PBEsol predicts that Cu1 Ir1 Ni1 (I4mm, #107) has a conventional cell volume of 72.42 Å³ and a number of atoms in the cell of 6. PBEsol gives Ag3 Nb1 S4 (P-43m, #215) a unit cell volume (8 atoms) of 208.4 Å³. r2SCAN gives Co2 O6 Sr3 (R-3c, #167) a volume of the unit cell (hexagonal axes) of 830.9 Å³, a number of atoms in the cell of 66 and a volume per atom of 12.59 Å³. r2SCAN gives Ni1 Ru2 V3 (Cmmm, #65) a volume of the unit cell of 311.8 Å³ and a number of formula units Z of 4. PBEsol predicts that Sr6Rh2Ag (P-31m) has a conventional cell volume of 334.0 Å³, a number of atoms in the cell of 9 and a volume per atom of 37.11 Å³. r2SCAN+SOC gives Ge1 Mo2 (P4/nmm, #129) a unit cell volume (6 atoms) of 93.78 Å³. PET-OMat-S (machine-learned potential) gives Pb1 Se3 V1 (P6_3/mmc, #194) a volume of the unit cell of 237.8 Å³, a number of atoms in the cell of 10 and a volume per atom of 23.79 Å³. MACE-MPA-0 (machine-learned potential) predicts that CoAgCuAl5 (P3m1) has a cell volume of 120.7 Å³ and a number of atoms in the cell of 8. r2SCAN gives HfTaInAl (P4mm) a volume of the conventional unit cell of 75.47 Å³ and a number of formula units Z of 1. PBEsol predicts that WRu (P4/nmm) has a unit cell volume of 117.1 Å³ and a number of atoms in the cell of 8. r2SCAN predicts that Al2 B6 Co21 (Fm-3m, #225) has a conventional cell volume (Z = 4) of 1121 Å³. PBEsol gives Hg1 K1 Rb1 Sb1 (P-6m2, #187) a volume of the unit cell (Z = 2) of 297.3 Å³. r2SCAN predicts that Al11 Gd3 (Immm, #71) has a volume of the unit cell of 544.6 Å³ and a number of formula units Z of 2. SevenNet-l3i5 (machine-learned potential) predicts that Co2 Mn1 Pd3 Ti3 Zr3 (Cmm2, #35) has a volume of the unit cell of 388.3 Å³, a number of formula units Z of 2 and a volume per atom of 16.18 Å³. r2SCAN+rVV10 predicts that Ga1 Mo1 S1 Te2 (R3m, #160) has a conventional cell volume (hexagonal axes, Z = 6) of 727.2 Å³. PBE gives C14 Laves phase NbFe2 (P6_3/mmc, #194) a volume of the conventional unit cell of 156.7 Å³, a number of formula units Z of 4 and a volume per atom of 13.06 Å³. r2SCAN gives Si3 Zr5 (I4/mcm, #140) a unit cell volume of 611.5 Å³ and a number of atoms in the cell of 32. r2SCAN+rVV10 predicts that Cl4 Lu1 Na1 (I-42m, #121) has a unit cell volume of 324.6 Å³ and a number of atoms in the cell of 12. r2SCAN+rVV10+SOC predicts that CaO (calcium oxide) (P6_3mc, #186) has a cell volume (Z = 4) of 128.9 Å³. r2SCAN gives AgBF4 (silver tetrafluoroborate) (Cmcm, #63) a cell volume V (Z = 4) of 320.6 Å³. r2SCAN gives Al3 Cl1 S4 (C2, #5) a unit cell volume of 755.5 Å³ and a number of formula units Z of 4. r2SCAN+U+rVV10 predicts that FeO(OH) (iron oxyhydroxide) (Cmc2_1, #36) has a conventional cell volume of 305.9 Å³ and a number of atoms in the cell of 32. PBEsol predicts that Cs2Br2ClF3 (P3m1) has a volume of the unit cell of 273.4 Å³ and a number of atoms in the cell of 8. r2SCAN gives P2 Sc4 Se3 (C2/m, #12) a volume of the conventional unit cell of 410.0 Å³ and a number of atoms in the cell of 18. r2SCAN predicts that Hg1 S1 Te1 Zn1 (Pmm2, #25) has a unit-cell volume of 107.8 Å³, a number of formula units Z of 1 and a volume per atom of 26.95 Å³. r2SCANh predicts that Ca23 O48 Pa1 W7 Y1 (P-1, #2) has a unit cell volume of 1039 Å³ and a number of atoms in the cell of 80. revPBE gives Cu5 Ni3 (P2/m, #10) a cell volume V (8 atoms) of 93.95 Å³ and a volume per atom of 11.74 Å³. HSE06 gives Fe1 Ir6 Nb1 (P-6m2, #187) (remark: not the ground state) a cell volume V of 114.1 Å³ and a number of atoms in the cell of 8. SCAN predicts that Pd1 Ta1 (R-3m, #166) has a volume of the unit cell (hexagonal axes, Z = 3) of 96.01 Å³. r2SCAN+rVV10 gives Bi2 In5 Te1 (I4/mcm, #140) a volume of the conventional unit cell of 912.0 Å³ and a number of formula units Z of 4. PBEsol predicts that Ge1 Ti1 Zr1 (P-62m, #189) has a volume of the conventional unit cell (Z = 3) of 158.8 Å³ and a volume per atom of 17.64 Å³. r2SCAN+D3(BJ)-ATM+SOC gives theta-tantalum nitride a unit cell volume (2 atoms) of 21.40 Å³ and a volume per atom of 10.70 Å³.